DFT results

We ran r²SCAN with HSE06 band edges on Sc₅Si₃ on silicon(001) and found that its Schottky barrier height for electrons is 0.170 eV and its Schottky barrier height for holes is 0.949 eV.
When orthorhombic Sr₂PdO₃(001) covered by hexagonal Nb₃Se₄(101̄0) is calculated with r²SCAN+rVV10 with HSE06 band edges (remark: this method failed a lab check: a barrier's change between two metals on one substrate), the Schottky barrier height for electrons is 0.43 eV and the Schottky barrier height for holes is 1.60 eV.
We ran HSE on Mg in place of Ga at the interface of Pd(001) on GaN(0001) (1.42×10¹⁴ per cm²) (remark: the cell has a built-in field; a lone dopant may differ; an idealized interface; the same calculation in r2SCAN failed its lab check on Si and Ge) and found that its electron SBH is 1.98 eV and its hole barrier height is 1.21 eV.
We ran r²SCAN+rVV10 with HSE06 band edges on orthorhombic ruthenium diantimonide (101) covered by tetragonal molybdenum monoboride (001) (remark: this method failed a lab check: a barrier's change between two metals on one substrate) and found that its Schottky barrier height for electrons is 0.46 eV and its Schottky barrier height for holes is 0.06 eV.
When the nickel(110)–1L-ZrNCl interface is calculated with r²SCAN+rVV10 with HSE06 band edges (remark: this method failed a lab check: a barrier's change between two contacts, against spectra), the Schottky barrier height for electrons is 0.001 eV and the Schottky barrier height for holes is 2.881 eV.
We ran r²SCAN+rVV10 with HSE06 band edges on Im-3m Nb(110) on P31c Si3N4(10-10), fit 2 (remark: this method failed a lab check: a barrier's change between two metals on one substrate) and found that its Schottky barrier height for electrons is 3.79 eV and its Schottky barrier height for holes is 2.36 eV.
We ran r²SCAN with HSE06 band edges on Pd₃B on cadmium sulfide (0001) (remark: this method failed its lab check) and found that its Schottky barrier height for electrons is 0.24 eV and its Schottky barrier height for holes is 1.92 eV.
We ran r²SCAN+rVV10 with HSE06 band edges on tetragonal silver aluminum selenide (101) covered by monoclinic tantalum diantimonide (001) (remark: this method failed a lab check: a barrier's change between two metals on one substrate) and found that its Schottky barrier height for electrons is 0.74 eV and its Schottky barrier height for holes is 1.57 eV.
We ran r²SCAN+rVV10 with HSE06 band edges on rhombohedral iron borate (0001) covered by titanium disilicide (001) (Fddd) (remark: this method failed a lab check: a barrier's change between two metals on one substrate) and found that its Schottky barrier height for electrons is 0.97 eV and its Schottky barrier height for holes is 2.76 eV.
When rhombohedral zinc silicate (213̄1) covered by cubic YNi₂(111) is calculated with r²SCAN+rVV10 with HSE06 band edges (remark: this method failed a lab check: a barrier's change between two metals on one substrate), the Schottky barrier height for electrons is 0.79 eV and the Schottky barrier height for holes is 4.06 eV.
When the tantalum pentoxide (110)/zinc(0001) interface is calculated with r²SCAN+rVV10 with HSE06 band edges, the Schottky barrier height for electrons is 1.54 eV.
When monolayer PdSe2 on Cu(111) is calculated with r²SCAN+rVV10 with HSE06 band edges (remark: the sheet didn't stay whole; this method failed a lab check: a barrier's change between two contacts, against spectra), the Schottky barrier height for electrons is 0.907 eV and the Schottky barrier height for holes is 1.338 eV.
We ran r²SCAN+rVV10 with HSE06 band edges on trigonal SrMg₂N₂(101̄1) covered by cubic Ti₃AlC(110) (remark: this method failed a lab check: a barrier's change between two metals on one substrate) and found that its Schottky barrier height for electrons is 0.88 eV and its Schottky barrier height for holes is 2.07 eV.
We ran r²SCAN with HSE06 band edges on PtSi on GaSb(001) (remark: this method failed a lab check: a barrier's change between two contacts on one III–V crystal; this method failed a lab check: a barrier's change between two nitrides or other such compounds on Si or Ge) and found that its Schottky barrier height for electrons is 0.350 eV and its Schottky barrier height for holes is 0.188 eV.
When Se impurity on a mixed (Ge,Si) site at the interface between PtSi(110) and Si₀.₅Ge₀.₅(111) (1.25×10¹⁴ per cm²) is calculated with HSE (remark: the Fermi level reaches a band edge; an idealized interface; the same calculation in r2SCAN failed its lab check), the electron SBH is 0.76 eV and the hole barrier height is 0.16 eV.
When the La-terminated lanthanum oxyorthosilicate (010)/molybdenum(110) interface is calculated with r²SCAN+rVV10 with HSE06 band edges, the Schottky barrier height for electrons is 2.02 eV.
We ran r²SCAN+rVV10 with HSE06 band edges on the β-gallia-type gallium oxide (100)/lanthanum(111) interface and found that its Schottky barrier height for electrons is 0.17 eV.
We ran r²SCAN with HSE06 band edges on yttrium on O-terminated diamond(111) (remark: this method failed its lab check) and found that its Schottky barrier height for electrons is 4.29 eV and its Schottky barrier height for holes is 1.01 eV.
We ran r²SCAN with HSE06 band edges on ditantalum silicide on 4H-SiC(0001̄) (remark: this method failed its lab check) and found that its Schottky barrier height for electrons is 1.32 eV and its Schottky barrier height for holes is 1.81 eV.
We ran r²SCAN with HSE06 band edges on CaGe on 4H-SiC(0001̄) (remark: this method failed its lab check) and found that its Schottky barrier height for electrons is 2.49 eV and its Schottky barrier height for holes is 0.64 eV.
We ran r²SCAN+rVV10 with HSE06 band edges on monoclinic zinc diarsenide (100) covered by cubic cobalt disilicide (110) (remark: this method failed a lab check: a barrier's change between two metals on one substrate) and found that its Schottky barrier height for electrons is 0.56 eV and its Schottky barrier height for holes is 0.32 eV.
We ran r²SCAN+rVV10 with HSE06 band edges on P63/mmc Pt2B(0001) on Pna21 ZnSiN2(120) (remark: this method failed a lab check: a barrier's change between two metals on one substrate) and found that its Schottky barrier height for electrons is 2.75 eV and its Schottky barrier height for holes is 2.13 eV.
We ran r²SCAN+rVV10 with HSE06 band edges on the cobalt disilicide (111)–1L-HfSe₂ interface (remark: this method failed a lab check: a barrier's change between two contacts, against spectra) and found that its Schottky barrier height for electrons is 0.288 eV and its Schottky barrier height for holes is 0.848 eV.
We ran r²SCAN with hybrid band edges on a gallium nitride channel with an a-LuTbO₃ dielectric (remark: a learned potential made the glass; this method failed a lab check: barrier for electrons; 4f levels left out) and found that its barrier height for electrons going from the semiconductor to the insulator is 1.235 eV.
When titanium monosilicide on zinc oxide (0001) is calculated with r²SCAN with HSE06 band edges (remark: this method failed its lab check), the Schottky barrier height for electrons is -0.88 eV and the Schottky barrier height for holes is 3.38 eV.
When the magnesium fluoride (110)/rhodium(001) interface is calculated with r²SCAN+rVV10 with HSE06 band edges, the Schottky barrier height for electrons is 3.21 eV.
When NbPd₃ on indium phosphide (001) is calculated with r²SCAN with HSE06 band edges (remark: this method failed its lab check), the Schottky barrier height for electrons is 0.37 eV and the Schottky barrier height for holes is 0.97 eV.
We ran r²SCAN+rVV10 with HSE06 band edges on monoclinic Bi₂Se₃O₁₀(110) covered by titanium disilicide (111) (Fddd) (remark: this method failed a lab check: a barrier's change between two metals on one substrate) and found that its Schottky barrier height for electrons is 1.32 eV and its Schottky barrier height for holes is 3.37 eV.
When Ir₂Si on 3C-SiC(110) is calculated with r²SCAN with HSE06 band edges (remark: this method failed its lab check), the Schottky barrier height for electrons is 0.85 eV and the Schottky barrier height for holes is 1.37 eV.
When the baddeleyite-type zirconia(1̄11)/magnesium(0001) interface is calculated with r²SCAN+rVV10 with HSE06 band edges, the Schottky barrier height for electrons is 0.95 eV. When Mg on ZrO2 is measured, the Schottky barrier for electrons is 2.6 eV (ALD film on (100) Si, internal photoemission).
We ran r²SCAN+rVV10 with HSE06 band edges on cubic cadmium sulfide (110) covered by cubic Co₂MnGe(110) (remark: this method failed a lab check: a barrier's change between two metals on one substrate) and found that its Schottky barrier height for electrons is -0.19 eV and its Schottky barrier height for holes is 2.30 eV.
When cubic gallium phosphide (110) covered by cubic lanthanum monosulfide (100) is calculated with r²SCAN+rVV10 with HSE06 band edges (remark: this method failed a lab check: a barrier's change between two metals on one substrate), the Schottky barrier height for electrons is 1.70 eV and the Schottky barrier height for holes is 0.51 eV.